formula	space group	method	remark	result
ScAl	Cmcm, No. 63	r²SCAN	-	unit cell volume (16 atoms) 315.0 Å³
AlIn2N3	P-3m1	GGA-PBE	-	unit cell volume (6 atoms) 68.94 Å³; volume per atom 11.49 Å³
RbLi₄F₅	Amm2, No. 38	GGA-PBE	-	unit cell volume (20 atoms) 244.8 Å³; volume per atom 12.24 Å³
chalcopyrite cadmium tin arsenide	I4̄2d, No. 122	PET-OMat-S (machine-learned potential)	-	unit cell volume 473.7 Å³; number of formula units Z 4; volume per atom 29.60 Å³
Ca₃Cu₂	Immm, No. 71	PET-OMAD-S (machine-learned potential)	-	unit cell volume (Z = 2) 258.7 Å³; volume per atom 25.87 Å³
CuBe₂BS₄	I4̄2m, No. 121	r²SCAN+rVV10	-	unit cell volume 226.6 Å³; number of formula units Z 2
YNi4Ge	Cmmm	OFR2	-	unit cell volume (12 atoms) 162.7 Å³
Tl₄TiSnF₁₂	P3̄m1, No. 164	LDA	-	unit cell volume 271.5 Å³; number of atoms in the cell 18; volume per atom 15.08 Å³
Er₃Cr₇BC	P6₃/mmc, No. 194	GGA-PBE	-	unit cell volume (24 atoms) 336.7 Å³; volume per atom 14.03 Å³
rock-salt ZrC	Fm-3m	HSEsol	-	unit cell volume (Z = 4) 101.6 Å³; volume per atom 12.70 Å³
Sc₃CS₂	R3̄m, No. 166	r²SCAN	-	unit cell volume (hexagonal axes, 18 atoms) 292.7 Å³
Mo₃VTe₂Se₆	Pm, No. 6	r²SCAN+D3(BJ)	-	unit cell volume 256.5 Å³; number of formula units Z 1; volume per atom 21.37 Å³
Hf3SSeTe4	P3m1	r²SCAN+D3(BJ)	-	unit cell volume (9 atoms) 254.8 Å³; volume per atom 28.32 Å³
Li₃Ni₂TaO₆	Fddd, No. 70	r²SCAN+U	-	unit cell volume (96 atoms) 886.1 Å³; volume per atom 9.230 Å³
Sr₄CdSnP₂As₂	Pm, No. 6	GGA-PBEsol	-	unit cell volume 288.0 Å³; number of formula units Z 1
BiRuLa₂O₆	R3, No. 146	vdW-DF-C09	doubtful: it relaxed to a cell whose proportions differ from the given one's by over 8%	unit cell volume (hexagonal axes, Z = 3) 432.3 Å³
PdSbAs	Pmn21	optB88-vdW	-	unit cell volume 135.1 Å³; number of atoms in the cell 6
Zn2Sn2Se3Te	Cm	LDA	-	unit cell volume (16 atoms) 404.2 Å³
rubidium tellurite	C2/m, No. 12	HSE	-	unit cell volume 578.6 Å³; number of atoms in the cell 24; volume per atom 24.11 Å³
BaLa₂MgS₅	I4/mcm, No. 140	PET-OMAD-S (machine-learned potential)	-	unit cell volume (Z = 4) 866.2 Å³
Ti6CoAl2	P-62m	r²SCAN	-	unit cell volume 145.2 Å³; number of atoms in the cell 9; volume per atom 16.13 Å³
HfTa2WC3	R3m	PET-OMat-S (machine-learned potential)	-	unit cell volume (hexagonal axes, 21 atoms) 262.9 Å³
δ′-NbN	P63/mmc	PET-OMAD-S (machine-learned potential)	-	unit cell volume 41.80 Å³; number of formula units Z 2; volume per atom 10.45 Å³
LaCe₂SnO	P4/mmm, No. 123	PBEsol+U	-	unit cell volume (Z = 1) 115.7 Å³; volume per atom 23.15 Å³